tetragonal MgGeP₂ (I-42d, no. 122), Y_Mg, 1-in-8 replacement / DFT (LDA) (remark: doubtful: it includes the strain energy of another functional's geometry) / energy of substitution 0.24 eV
Pt2Ni2GeSi (P4mm), Pd substituting for Ni, 1 in 8 / MACE-MPA-0 (machine-learned potential) / energy of substitution 0.15 eV
monoclinic titanium nickel silicide (Ti₃Ni₂Si₄) (C2/m, no. 12), Fe_Ni, 1-in-8 replacement / PET-OMat-S (machine-learned potential) / energy of substitution 0.33 eV
tetragonal ytterbium manganese antimonide (YbMnSb₂) (P4/nmm, no. 129), Mo_Mn, 1-in-8 replacement / DFT-PBEsol / energy of substitution 0.47 eV
rhombohedral Y-Ir-Pd compound Y₄Ir₂Pd (R-3m, no. 166), Zr_Y (7-fold site), 1-in-16 replacement / DFT-r2SCAN / energy of substitution 0.27 eV
wurtzite-derived TiZnN₂, In_Ti, 1-in-8 replacement / r2SCAN+D3(BJ)-ATM / energy of substitution 5.73 eV
trigonal hafnium boride (HfB₂) (P-3m1, no. 164), Al_B, 1-in-36 replacement / DFT-PBEsol / energy of substitution 3.86 eV
monoclinic Ti-Ag-Al compound Ti₂AgAl₃ (C2/m, no. 12), Cu_Ag, 1-in-6 replacement / PET-OMat-S (machine-learned potential) / energy of substitution -0.26 eV
cubic Mo-Ir-Cu compound Mo₆IrCu (Pm-3, no. 200), Li_Cu, 1-in-4 replacement / SevenNet-0 (machine-learned potential) / energy of substitution 0.11 eV
monoclinic scandium zirconium carbide (Sc₂Zr₃C₄) (C2/m, no. 12), Ta_Zr (6-fold site), 1-in-9 replacement / DFT (LDA) (remark: doubtful: it includes the strain energy of another functional's geometry) / energy of substitution -0.22 eV
HfPd2Cu (Pmmn), Nb substituting for Hf, 1 in 8 / MS-B86bl (remark: doubtful: it includes the strain energy of another functional's geometry) / energy of substitution 1.25 eV
cubic barium strontium oxide (BaSr₂O) (Fd-3m, no. 227), Hf_Sr, 1-in-16 replacement / r2SCAN+rVV10 (remark: doubtful: the cells may be in different spin or electronic states, so their differences needn't come from the stated change) / energy of substitution -0.31 eV
monoclinic Ba-Ag-Ga compound Ba₆Ag₅Ga (C2/m, no. 12), Zn_Ag (site 3 of 3), 1-in-10 replacement / DFT-HSE06 / energy of substitution 0.15 eV
CaGe2O5 (Pbam), Si substituting for O (site 3 of 4), 1 in 20 / DFT-PBEsol / energy of substitution 4.50 eV
tetragonal Y-Ru-Rh compound Y₄Ru₃Rh (P4/mmm, no. 123), Co_Ru (site 2 of 3), 1-in-12 replacement / DFT-HSE06 / energy of substitution 0.98 eV
orthorhombic Ti-Mn-Rh compound Ti₄Mn₃Rh (Pmmm, no. 47), Re_Mn (site 1 of 2), 1-in-12 replacement / DFT-r2SCAN (remark: doubtful) / energy of substitution -0.53 eV